Crystal & Symmetry & Theory & Result \\
\hline
orthorhombic Zn₅PdLa₆ & Cmmm, orthorhombic & r2SCAN & ρλ along the worst axis 21.9 ×10⁻¹⁶ Ω m² \\
cubic Zn₃NiSc & Pm-3m, cubic & r2SCAN & C11 154 GPa; C12 86.4 GPa; C44 78.3 GPa \\
Ba2IrPdZn6 & Fm-3m & r2SCAN & C_abs/V of a small sphere in water (400–700 nm) 11 μm²/μm³; C_abs/V of a small sphere in water (700–1350 nm) 10 μm²/μm³ \\
GaV₂N MAX phase & - & r2SCAN & real part ε1 of the complex permittivity for 633 nm light 4.6; optical dielectric constant (imaginary part, 633 nm) 21 \\